DFT results

Task: estimate the vdW-DF3-opt2 result for monoclinic KClO₃ (No. 11).
Answer: unit-cell volume 167.5 Å³, number of atoms in the cell 10 and volume per atom 16.75 Å³

Task: estimate the PBE result for trigonal TiV₂Ni₃ (No. 147).
Answer: unit-cell volume (18 atoms) 225.2 Å³